With DFT (PBEsol), we obtain for Co2CuAl (#225) (on the lattice of Rh2CuAl) a N(E) within ~0.2 eV of E_F of 1.425 states/eV per atom, an average electron speed at the Fermi level of 1.936 10⁵ m/s, a spin polarization P close to the Fermi level of -69.89 % and a largest local magnetic moment (spin contribution) of 0.739 Bohr magnetons.
With DFT-LDA, we obtain for AlB2-type TiB2 (P6/mmm) a N(E) within ~0.2 eV of E_F of 0.126 states/eV per atom.
With r²SCAN+SOC, we obtain for Ba5Ag (101) (#123) (8.1 Å film) a N(E) within ~0.2 eV of E_F of 1.883 states/eV per atom.
Calculations on L21 NbRu2Al (+1.5% uniaxial strain along [111]) with optB88-vdW yield a N(E) within ~0.2 eV of E_F of 0.075 states/eV per atom, a strain energy of 2.676 meV per atom and an axial stress under uniaxial loading (tensile positive) of 3.814 GPa.
Calculations on LaPtSi2 (#166) with r²SCAN+rVV10 yield a N(E) within ~0.2 eV of E_F of 0.337 states/eV per atom and an average electron speed at the Fermi level of 5.855 10⁵ m/s.
Calculations on ZrWSe4 (P2/m) (on the lattice of ZrTiSe4) with r²SCAN+rVV10 yield a N(E) within ~0.2 eV of E_F of 0.654 states/eV per atom.
With rMS-RPBEl, we obtain for TiNb3C3 (#160) a N(E) within ~0.2 eV of E_F of 0.540 states/eV per atom.
With DFT-LDA, we obtain for HfCo2B2 (I4/mmm) a N(E) within ~0.2 eV of E_F of 0.375 states/eV per atom.
With DFT (PBEsol), we obtain for the (110) surface of Y5NiAu4 (P4/mmm) (5.0 Å film) a N(E) within ~0.2 eV of E_F of 0.992 states/eV per atom.
Calculations on CsLaTa2O6 (#225) with optB88-vdW yield a N(E) within ~0.2 eV of E_F of 0.310 states/eV per atom.
Calculations on WIr2Co (#38) with SCAN yield a N(E) within ~0.2 eV of E_F of 0.437 states/eV per atom, a spin polarization P close to the Fermi level of 22.65 % and a largest local magnetic moment (spin contribution) of 1.529 Bohr magnetons.
Calculations on MgLa2InN (P4/mmm) with HSE06 hybrid DFT yield a N(E) within ~0.2 eV of E_F of 0.195 states/eV per atom, a polycrystalline shear modulus in the Voigt-Reuss-Hill approximation of 46.49 GPa, a Hill-averaged Young's modulus of 114.7 GPa, a C11 of 146.2 GPa, a C12 of 28.22 GPa and a C13 of 54.11 GPa.
With HSE06 hybrid DFT, we obtain for ZrAs (R3m) a N(E) within ~0.2 eV of E_F of 0.169 states/eV per atom and an average electron speed at the Fermi level of 3.198 10⁵ m/s.
With optB88-vdW, we obtain for ScRhCuAl (#216) a N(E) within ~0.2 eV of E_F of 0.580 states/eV per atom and an average electron speed at the Fermi level of 5.095 10⁵ m/s.
Calculations on S (#139) (at 3 GPa) with rVV10 yield a N(E) within ~0.2 eV of E_F of 0.333 states/eV per atom and an average electron speed at the Fermi level of 8.609 10⁵ m/s.
With r²SCAN+rVV10, we obtain for TaIrZn (#44) a N(E) within ~0.2 eV of E_F of 0.506 states/eV per atom and an average electron speed at the Fermi level of 5.177 10⁵ m/s.